{"formula": "CsPuIrO6", "sg": "C2/m", "xc": "r2SCAN meta-GGA", "energy above hull [meV/atom]": 47, "cohesive energy [eV/atom]": 5.00, "states at Fermi level [per eV per atom]": 0.17, "unenhanced Sommerfeld coefficient [mJ/(mol K²)]": 3.60, "density [g/cm³]": 7.50, "formation energy with spin-orbit coupling [eV/atom]": -1.956}
{"formula": "SrCa₃Zn", "sg": "Cm, No. 8", "xc": "r2SCAN meta-GGA", "energy above hull [meV/atom]": 19, "cohesive energy [eV/atom]": 1.99, "states at Fermi level [per eV per atom]": 0.71, "unenhanced Sommerfeld coefficient [mJ/(mol K²)]": 8.35, "density [g/cm³]": 2.36}
{"formula": "ScTi₅In₆", "sg": "Immm, No. 71", "xc": "r2SCAN meta-GGA", "energy above hull [meV/atom]": 0.0, "cohesive energy [eV/atom]": 3.80, "states at Fermi level [per eV per atom]": 0.41, "unenhanced Sommerfeld coefficient [mJ/(mol K²)]": 11.5, "density [g/cm³]": 6.82}
{"formula": "Sc₅Mg₂Fe₂", "sg": "Cmce, No. 64", "xc": "r2SCAN meta-GGA", "energy above hull [meV/atom]": 107, "cohesive energy [eV/atom]": 3.62, "states at Fermi level [per eV per atom]": 0.70, "unenhanced Sommerfeld coefficient [mJ/(mol K²)]": 14.76, "density [g/cm³]": 3.27}